DFT results

Calculations on CdTiSeO6 [P312] with GGA-PBEsol yield a static dielectric constant of 20.4.

Calculations on gallium vanadium oxide (GaVO₄) [Cmcm] with r²SCAN yield a strongest Raman line of 949 cm-1, a strongest Raman line percent of area of 41, a strongest Raman line efficiency of 400 ×10⁻⁹ per cm per sr, a total Raman efficiency of 980 ×10⁻⁹ per cm per sr and a mean electronic permittivity of 4.14.

Calculations on the (001) surface of Gd2Mo2C3 [C2/m] (ending in Mo over C) with r²SCAN yield a work function of 3.86 eV.

With r²SCAN, we obtain for titanium ruthenium antimonide (Ti₄Ru₇Sb₆) [Im3̄m] a colour CIELAB (L*) of 80, a colour CIELAB (a*) of -4, a colour CIELAB (b*) of 3 and a colour CIELAB (C*) of 5.

Calculations on CaGa2P2 [R-3m] with r²SCAN yield a mean electron effective mass of 0.36 electron masses.

With r2SCAN+U+rVV10, we obtain for rubidium silver molybdenum chloride (RbAgMoCl₆) [P312] a field gradient Vzz (Rb) of -2.66 ×10²¹ V/m², a field gradient's asymmetry (Rb) of 0.00, a quadrupole coupling size (Rb) of 8.59 MHz, a highest NQR line (Rb) of 4.30 MHz, a field gradient Vzz (Ag) of 2.57 ×10²¹ V/m² and a field gradient's asymmetry (Ag) of 0.00.

With r²SCAN, we obtain for a vacancy of B next to interstitial H in BN [F-43m] a binding energy (positive if they attract) (v_B(0) + H_i(+1) → v_B–H_i(+1)) of 3.61 eV, a binding energy (positive if they attract) (v_B(-1) + H_i(+1) → v_B–H_i(0)) of 5.42 eV and a binding energy (positive if they attract) (v_B(-2) + H_i(+1) → v_B–H_i(-1)) of 6.35 eV.

Calculations on sodium lanthanum neodymium selenide (Na₂LaNdSe₄) [P2/m] with r2SCAN+rVV10 yield an electron density of states mass of 0.87 m_e, an effective density of conduction states at 300 K of 2e+19 per cm³, a distance to the next conduction band of 0.04 eV, a hole mass of 1.2 m_e, a hole density of states mass of 3.4 m_e and an effective density of valence states at 300 K of 1.6e+20 per cm³.